DFT results

Formula  Symmetry  Functional  Cell volume V [Å³]  Number of atoms in the cell  Volume per atom [Å³]
SrTe2  I4/mcm  PET-MAD-S 1.6 (machine-learned potential)  419.8  12  34.98